DFT results

HSE06 with spin-orbit coupling predicts that TaON in Pca21 has a band gap with spin-orbit coupling in HSE06 of 2.92 eV, a spin splitting at the valence edge in HSE06 of 20 meV, a spin splitting at the conduction edge in HSE06 of 8 meV, a linear coefficient of the conduction edge's spin splitting in HSE06 of 0.06 eV Å, a share of Rashba's pattern in the conduction edge's spins in HSE06 of 77 % and a share of the conduction edge's spins on one axis in HSE06 of 92 %. Experimentally, TaON (P21/c) has a band gap of 2.5 eV.